DFT results

orthorhombic SiS2 [Ibam, No. 72] by r²SCAN+D4 -> cell volume V 295.3 Å³, number of formula units Z 4
LuCuGa3 [I-4m2, No. 119] by r²SCAN -> cell volume V (10 atoms) 170.2 Å³
KCuTe [P63/mmc] by r²SCAN -> cell volume V 171.7 Å³, number of atoms in the cell 6, volume per atom 28.62 Å³
Hf3ZrS2Se4Te2 [Cm, No. 8] by r²SCAN+D3(BJ) -> cell volume V 636.4 Å³, number of formula units Z 2
Mg2Cd3Se5 [I-4m2, No. 119] by r²SCAN -> cell volume V 555.7 Å³, number of formula units Z 2
In2GaSb3 [Imm2, No. 44] by PET-OMat-S (machine-learned potential) -> cell volume V (Z = 2) 411.2 Å³
Ta2MoFe [Fm-3m] by r²SCAN -> cell volume V (16 atoms) 247.0 Å³
Zr2Nb4In [P4/nmm] by r²SCAN+rVV10 -> cell volume V 277.9 Å³, number of atoms in the cell 14, volume per atom 19.85 Å³
LaN2 [Fm-3m, No. 225] by HSEsol -> cell volume V (Z = 4) 190.1 Å³
Pd4Ag2ZnGa [P4/mmm] by GGA-PBEsol -> cell volume V (8 atoms) 117.7 Å³
Sc3FeO [Pm-3m, No. 221] by PET-OMat-S (machine-learned potential) -> cell volume V 87.11 Å³, number of formula units Z 1
Sn6GePb9 [R3m, No. 160] by PET-MAD-S 1.6 (machine-learned potential) -> cell volume V (hexagonal axes) 1825 Å³, number of atoms in the cell 48, volume per atom 38.02 Å³
LuLaO2 [R-3m, No. 166] by r²SCAN -> cell volume V (hexagonal axes, 12 atoms) 180.5 Å³
Hf2BeAl3 [P63/mmc] by r²SCAN -> cell volume V (12 atoms) 193.3 Å³, volume per atom 16.11 Å³
BaFe2HfO6 [R3] by GGA-PBEsol -> cell volume V (hexagonal axes) 359.7 Å³, number of formula units Z 3, volume per atom 11.99 Å³
GdCdZn10 [Imma] by PBE+U -> cell volume V (Z = 4) 806.4 Å³, volume per atom 16.80 Å³
HgWI6 [P-3, No. 147] by r²SCAN+rVV10 -> cell volume V 2052 Å³, number of formula units Z 6, volume per atom 42.74 Å³
Zr2Cu4ZnAl [P-3m1] by r²SCAN -> cell volume V 121.3 Å³, number of formula units Z 1
SnZnO2 [P4/nmm, No. 129] by DFT-LDA -> cell volume V (8 atoms) 126.3 Å³
ordered Ta0.5Nb0.5N [P-6m2, No. 187] by PET-OMat-S (machine-learned potential) -> cell volume V 44.10 Å³, number of atoms in the cell 4, volume per atom 11.02 Å³
Sc4BSe3 [Cmmm, No. 65] by GGA-PBEsol -> cell volume V (16 atoms) 295.4 Å³, volume per atom 18.46 Å³
Bi5HgO5(NO3)4F3 [P1] by optB86b-vdW -> cell volume V 396.6 Å³, number of atoms in the cell 30
ZrS2 [P-3m1] by DFT-LDA -> cell volume V (Z = 1) 63.21 Å³
SrPbTi2O6 [Amm2, No. 38] by r²SCAN+U -> cell volume V 247.4 Å³, number of formula units Z 2
hexagonal close-packed Os by r²SCAN -> cell volume V 28.02 Å³, number of atoms in the cell 2
Y8P3NSe3 [R-3m] by r²SCAN -> cell volume V (hexagonal axes, Z = 3) 1066 Å³, volume per atom 23.70 Å³
SrScPt2Zn [I-4m2] by SevenNet-0 (machine-learned potential) -> cell volume V (10 atoms) 215.9 Å³
C15 Be2Cu by HISS+SOC -> cell volume V 214.5 Å³, number of formula units Z 8
Ruddlesden–Popper Ba3Zr2O7 by GGA-PBE -> cell volume V 392.1 Å³, number of atoms in the cell 24, volume per atom 16.34 Å³
In2TeS4 [C2/m, No. 12] by r²SCAN+D4 -> cell volume V (14 atoms) 367.7 Å³, volume per atom 26.27 Å³
BiSbSe4 [C2/m, No. 12] by r²SCAN+rVV10 -> cell volume V 664.8 Å³, number of formula units Z 4
Ta3B2As [P63/mmc] by r²SCAN -> cell volume V 165.6 Å³, number of atoms in the cell 12, volume per atom 13.80 Å³